Computed values

We ran DD-r2SCANH on NaGaSe2 [I-42d] and found that its calculated smallest direct gap is 3.498 eV.

When Cs3RhF6 [C2/m] is calculated with DD-RSH-CAM, the calculated smallest direct gap is 9.057 eV.

When kesterite-type MgCu2SnSe4 (under +4.5% shear between [110] and [001]) is calculated with HSE, the calculated smallest direct gap is 0.885 eV.

We ran r2SCAN-L on Bi2Sb4SeTe8 [Cm] and found that its calculated smallest direct gap is 0.475 eV.

When normal spinel magnesium orthostannate is calculated with r²SCAN, the calculated smallest direct gap is 2.704 eV.

We ran HSE on KNbSe3 [R-3] and found that its calculated smallest direct gap is 1.765 eV.

We ran DD-RSH-CAM on calcium nitride chloride [R-3m] and found that its calculated smallest direct gap is 4.479 eV.

When AsOBr [P4/nmm] (fixed SbOBr cell) is calculated with rev-vdW-DF2, the calculated smallest direct gap is 1.050 eV.

We ran GGA-PBEsol on Bi2AlS4I [C2/m] (+2% biaxial strain in (001), no Poisson relaxation) and found that its calculated smallest direct gap is 1.525 eV.

When Sr2BiSbO6 [R-3] is calculated with HSE, the calculated smallest direct gap is 4.138 eV.

When Cd6Se4TeS [Cm] (fixed Hg6Se4TeS cell) is calculated with vdW-DF2 (remark: doubtful: the gap is so narrow that the bands may be crossed or inverted), the calculated smallest direct gap is 0.065 eV.

When the (1 1 0) surface plane of HfNH [F-43m] (t_film = 7.0 Å) is calculated with HSE, the calculated smallest direct gap is 2.812 eV.